| Crystal | Space group | Theory | Result |
|---|---|---|---|
| orthorhombic TaNi2 intermetallic | Immm | r²SCAN | unit cell volume (Z = 2) 77.58 Å³; volume per atom 12.93 Å³ |
| OsP4 | C2221 | PET-OMat-S (machine-learned potential) | unit cell volume (Z = 4) 317.1 Å³ |
| LaCoAl2 | Cmmm | PBE | unit cell volume 325.7 Å³; number of formula units Z 4; volume per atom 20.35 Å³ |
| beta-cristobalite SiO2 | I-42d | PET-MAD-S 1.6+D3(BJ) (machine-learned potential) | unit cell volume (12 atoms) 175.3 Å³; volume per atom 14.61 Å³ |
| orthorhombic copper gallium tin selenide CuGaSnSe4 | Imma | r²SCAN | unit cell volume 634.5 Å³; number of formula units Z 4 |
| orthorhombic Sr3Au4Ga4 intermetallic | Immm | r²SCAN | unit cell volume (22 atoms) 521.2 Å³ |
| orthorhombic zirconium sulfide ZrS2 | Pca21 | MACE-MPA-0+D3(BJ) (machine-learned potential) | unit cell volume 232.6 Å³; number of formula units Z 4; volume per atom 19.38 Å³ |
| α-YC2 | - | LDA | unit cell volume (Z = 2) 78.96 Å³; volume per atom 13.16 Å³ |